K3Sc3SnS8 [No. 166], at 300 K | r2SCAN meta-GGA | lattice thermal conductivity within one 100 nm grain (a): 2.4 W/(m K) | lattice thermal conductivity within one 100 nm grain (b): 2.4 W/(m K) | lattice thermal conductivity within one 100 nm grain (c): 1.2 W/(m K)
Ca4SbNTe [No. 63], at 600 K | r²SCAN+rVV10 | lattice thermal conductivity within one 100 nm grain (a): 1.9 W/(m K) | lattice thermal conductivity within one 100 nm grain (b): 0.87 W/(m K) | lattice thermal conductivity within one 100 nm grain (c): 1.9 W/(m K)
Gd2MoO3(SeO3)3 [P-1], at 300 K | r2SCAN meta-GGA | lattice thermal conductivity within one 100 nm grain (a): 2.6 W/(m K) | lattice thermal conductivity within one 100 nm grain (b): 2.5 W/(m K) | lattice thermal conductivity within one 100 nm grain (c): 1.8 W/(m K)
Y2O(CN2)2 [C2/c], at 600 K | r2SCAN meta-GGA | lattice thermal conductivity within one 100 nm grain (a): 2.0 W/(m K) | lattice thermal conductivity within one 100 nm grain (b): 2.0 W/(m K) | lattice thermal conductivity within one 100 nm grain (c): 2.3 W/(m K)
MgB2O4 [No. 60], at 300 K | r2SCAN meta-GGA | lattice thermal conductivity within one 100 nm grain (a): 3.4 W/(m K) | lattice thermal conductivity within one 100 nm grain (b): 11 W/(m K) | lattice thermal conductivity within one 100 nm grain (c): 3.5 W/(m K)
FePSe [No. 14], at 300 K | r2SCAN meta-GGA | lattice thermal conductivity within one 100 nm grain (a): 15 W/(m K) | lattice thermal conductivity within one 100 nm grain (b): 18 W/(m K) | lattice thermal conductivity within one 100 nm grain (c): 17 W/(m K)
Ca2GaRhO5 [No. 36], at 300 K | r2SCAN meta-GGA | lattice thermal conductivity within one 100 nm grain (a): 10 W/(m K) | lattice thermal conductivity within one 100 nm grain (b): 2.8 W/(m K) | lattice thermal conductivity within one 100 nm grain (c): 2.7 W/(m K)
delafossite LuAgO2, at 300 K | r2SCAN meta-GGA | lattice thermal conductivity within one 100 nm grain (a): 7.1 W/(m K) | lattice thermal conductivity within one 100 nm grain (b): 7.1 W/(m K) | lattice thermal conductivity within one 100 nm grain (c): 8.2 W/(m K)
CsTiBr3 [C2/m], at 300 K | r²SCAN+U+rVV10 | lattice thermal conductivity within one 100 nm grain (a): 0.39 W/(m K) | lattice thermal conductivity within one 100 nm grain (b): 0.41 W/(m K) | lattice thermal conductivity within one 100 nm grain (c): 1.5 W/(m K)
AgZnNi2F8 [No. 12], at 600 K | r²SCAN+U | lattice thermal conductivity within one 100 nm grain (a): 2.1 W/(m K) | lattice thermal conductivity within one 100 nm grain (b): 2.0 W/(m K) | lattice thermal conductivity within one 100 nm grain (c): 2.5 W/(m K)
Mn2CrSe3S [No. 8], at 600 K | r2SCAN meta-GGA (remark: metallic, and in good metals electrons carry most of the heat; the lattice part leaves out scattering by electrons, so may be too high) | lattice thermal conductivity within one 100 nm grain (a): 0.80 W/(m K) | lattice thermal conductivity within one 100 nm grain (b): 1.2 W/(m K) | lattice thermal conductivity within one 100 nm grain (c): 0.86 W/(m K)
Zr2Te [No. 62], at 600 K | r2SCAN meta-GGA (remark: metallic, and in good metals electrons carry most of the heat; the lattice part leaves out scattering by electrons, so may be too high) | lattice thermal conductivity within one 100 nm grain (a): 1.3 W/(m K) | lattice thermal conductivity within one 100 nm grain (b): 2.3 W/(m K) | lattice thermal conductivity within one 100 nm grain (c): 1.6 W/(m K)
PdCrO4 [Cmmm], at 600 K | r2SCAN meta-GGA | lattice thermal conductivity within one 100 nm grain (a): 8.5 W/(m K) | lattice thermal conductivity within one 100 nm grain (b): 10 W/(m K) | lattice thermal conductivity within one 100 nm grain (c): 19 W/(m K)
FeOF [Pmn21], at 600 K | r²SCAN+U | lattice thermal conductivity within one 100 nm grain (a): 4.3 W/(m K) | lattice thermal conductivity within one 100 nm grain (b): 2.5 W/(m K) | lattice thermal conductivity within one 100 nm grain (c): 3.2 W/(m K)
GeTeSe [No. 12], at 300 K | r²SCAN+rVV10 | lattice thermal conductivity within one 100 nm grain (a): 0.45 W/(m K) | lattice thermal conductivity within one 100 nm grain (b): 5.1 W/(m K) | lattice thermal conductivity within one 100 nm grain (c): 0.51 W/(m K)
CeScS3 [No. 62], at 600 K | r2SCAN meta-GGA | lattice thermal conductivity within one 100 nm grain (a): 1.1 W/(m K) | lattice thermal conductivity within one 100 nm grain (b): 1.1 W/(m K) | lattice thermal conductivity within one 100 nm grain (c): 0.93 W/(m K)
BaSbBr [No. 11], at 300 K | r²SCAN+rVV10 (remark: metallic, and in good metals electrons carry most of the heat; the lattice part leaves out scattering by electrons, so may be too high) | lattice thermal conductivity within one 100 nm grain (a): 2.4 W/(m K) | lattice thermal conductivity within one 100 nm grain (b): 2.9 W/(m K) | lattice thermal conductivity within one 100 nm grain (c): 1.5 W/(m K)
CoPtRuO6 [No. 163], at 300 K | r²SCAN+U (remark: metallic, and in good metals electrons carry most of the heat; the lattice part leaves out scattering by electrons, so may be too high) | lattice thermal conductivity within one 100 nm grain (a): 7.0 W/(m K) | lattice thermal conductivity within one 100 nm grain (b): 7.0 W/(m K) | lattice thermal conductivity within one 100 nm grain (c): 4.3 W/(m K)